Computed values

| Compound | Space group | System | Method | Result |
|---|---|---|---|---|
| Ag2BeGeSe4 | I-4 | mobile electrons | HSE06+SOC | Seebeck coefficient at 900 K (doping 1e+18 per cm³) -452 μV/K; Seebeck coefficient at 900 K (doping 1e+19 per cm³) -268 μV/K; Seebeck coefficient at 900 K (doping 1e+20 per cm³) -151 μV/K |
| Zn0.375Cd0.625Se/MgSe on InP(001) | - | - | HSE06+SOC | electron barrier from the first layer into the second 1.043 eV; hole barrier from the first layer into the second 0.863 eV; calculated first layer's gap 1.618 eV; calculated second layer's gap 3.524 eV |
| Zr2ON2 | C2/m | Cr_Zr defect | the study of a defect (r2SCAN, against HSE06's band edges) | defect's formation energy in mid-gap, under the growth that favours it 1.47 eV |
| ZrGaAl | Pnma | - | DFT-r2SCAN | elastic constant (C44) 76.8 GPa; elastic constant (C55) 85.5 GPa; elastic constant (C66) 97.2 GPa |
| LaBiTe | P4/nmm | - | DFT-r2SCAN | volume 33.1 Å³ per atom |
| HfS2 | P63/mmc | - | optB86b-vdW | magnetic moment 0.00 μB per atom |
| La4RuAu3(100) surface | Pm | top layer La, then Ru | DFT-r2SCAN | work function 2.90 eV |
| ordered Mg0.75Zn0.25Te | P-43m | - | G0W0 from r2SCAN | calculated excess of the least direct gap over the band gap by G0W0, before the exciton 0.00 eV |
| SrZr(PO4)2 | P-1 | Nb_Zr defect | r2SCAN with HSE06 band edges | emission width at 300 K (hole capture at charge 0) 0.73 eV |
| Ba2MnTaO6 | I4/mmm | - | r2SCAN+U | volume 13.5 Å³ per atom |
| Lu4Zr3O12 | P1 | mobile electrons | HSE06+SOC | Seebeck coefficient at 600 K (doping 1e+18 per cm³) -757 μV/K; Seebeck coefficient at 600 K (doping 1e+19 per cm³) -558 μV/K; Seebeck coefficient at 600 K (doping 1e+20 per cm³) -361 μV/K; Seebeck coefficient at 600 K (doping 1e+21 per cm³) -167 μV/K |
| Sc3Ni2Si2 | Pbcm | - | DFT-r2SCAN | volume 16.1 Å³ per atom |